Calculated properties

According to r2SCAN, LaRuSi₃ (lanthanum ruthenium silicide) (space group I4mm, no. 107) has a density of 5.95 g/cm³, an energy above competing phases of 5 meV/atom, a cohesive energy of 5.57 eV/atom and a states at Fermi level of 0.37 per eV per atom.
According to r2SCAN, TiTaN₃ (titanium tantalum nitride) (space group C2/m, no. 12) has a density of 6.63 g/cm³, an energy above competing phases of 36 meV/atom and a cohesive energy of 6.84 eV/atom.
At the r2SCAN+rVV10 level, Ge₁₉Se₄₇S₂₂Te₁₂ glass (remark: a learned potential made the glass) shows a density of 3.986 g/cm³, a Young's modulus of 13.409 GPa, a mean coordination of 2.387, a mean bond length of 2.363 Å and a formation energy of -0.100 eV/atom.
At the r2SCAN level, Sr₇MgAl₁₆Si₁₆O₆₄ (space group P1, no. 1) shows a density of 3.02 g/cm³, an energy above competing phases of 23 meV/atom and a cohesive energy of 6.39 eV/atom.
At the r2SCAN+D3(BJ) level, ordered WS₁.₅Te₀.₂₅Se₀.₂₅ (space group Pm, no. 6) shows a density of 8.157 g/cm³, a mean distance to the nearest neighbour of 2.438 Å, a lattice constant a of 5.569 Å, a lattice constant b of 3.229 Å, a lattice constant c of 12.85 Å and a β of the conventional cell of 91.16 °.
According to rev-vdW-DF2, ClF (chlorine monofluoride) (space group Cmc2₁, no. 36) has a density of 2.20 g/cm³ and an energy above competing phases of 118 meV/atom.
According to r2SCAN, intermetallic SmNiZn₂ (space group Cmcm, no. 63) has a density of 8.18 g/cm³, an energy above competing phases of -9 meV/atom and a states at Fermi level of 0.44 per eV per atom.
At the PBEsol level, Ga₂Al₃O₈ (gallium aluminum oxide) (space group C2/m, no. 12) shows a density of 4.55 g/cm³, an energy above competing phases of 90 meV/atom and a states at Fermi level of 0.27 per eV per atom.
According to r2SCAN, TaSiN3 (space group Cc) has a density of 7.09 g/cm³, an energy above competing phases of 46 meV/atom and a cohesive energy of 6.63 eV/atom.
According to r2SCAN, Nd₂Co₃Ge₅ (neodymium cobalt germanide) (space group Ibam, no. 72) has a density of 8.14 g/cm³.
At the r2SCAN level, glassy W₆₈Mo₃₂ (remark: a learned potential made the glass) shows a density of 15.788 g/cm³, a mean coordination of 12.912, a mean bond length of 2.889 Å and a formation energy of 0.403 eV/atom.
According to r2SCAN+rVV10, cubic lithium sulfide has a density of 1.67 g/cm³, an energy above competing phases of -793 meV/atom and a cohesive energy of 3.62 eV/atom. As measured, it has a density of 1.66 g/cm³ and a cohesive energy of 3.59 eV per atom (heats of formation).
At the r2SCAN level, Cs₂Cd₂SbBi (space group P4mm, no. 99) shows a density of 5.951 g/cm³, a mean distance to the nearest neighbour of 3.290 Å, a lattice constant a of 5.033 Å, a lattice constant c of 9.049 Å and a mean distance from Cs to its 9 nearest neighbours of 3.953 Å.
According to r2SCAN+rVV10, SiCO4 (space group C2) has a density of 2.09 g/cm³, an energy above competing phases of 30 meV/atom and a cohesive energy of 6.18 eV/atom.
According to r2SCAN+U, Cu₂Mg₃O₂(AsO₄)₂ (space group P-1, no. 2) has a density of 4.09 g/cm³.
At the PBEsol level, intermetallic V₄FeCo₅Al₂ (space group I4/mmm, no. 139) shows a density of 7.299 g/cm³, a mean distance to the nearest neighbour of 2.448 Å, a lattice constant a of 4.007 Å, a lattice constant c of 17.24 Å, a mean distance from Fe to its 14 nearest neighbours of 2.619 Å and a mean distance from Co to its 14 nearest neighbours of 2.631 Å.